{"formula": "AlCuSTe", "sg": "I212121, No. 24", "case": "negative charge carriers (e⁻)", "xc": "HSE06 with spin–orbit coupling", "Seebeck coefficient at 900 K (doping 1e+18 per cm³) [μV/K]": -468, "Seebeck coefficient at 900 K (doping 1e+19 per cm³) [μV/K]": -275, "Seebeck coefficient at 900 K (doping 1e+20 per cm³) [μV/K]": -115}